| Crystal | Symmetry | Functional | Width of hyperbolic range [eV] | Mean interband ε2 from 800 to 2500 nm |
|---|---|---|---|---|
| tetragonal Ir4Mg3Zr | P4/mmm | r²SCAN | 0.00 | 19 |
| tetragonal Ga5InMg4 | P4/mmm | r²SCAN | 0.00 | 50 |
| rhombohedral Mg2SSb | R-3m | r²SCAN | 0.95 | 2.2 |
| tetragonal HfRu4Y3 | P4/mmm | r²SCAN | 0.00 | 15 |
| RhTi6N4 | Cmcm | r²SCAN | 0.00 | 43 |
| AcAsO | Cmcm | r²SCAN | 1.72 | 3.7 |
| hexagonal Cd2Lu | P6/mmm | r²SCAN | 0.00 | 17 |
| monoclinic IrNiTe4 | P2/m | r2SCAN+rVV10 | 0.00 | 33 |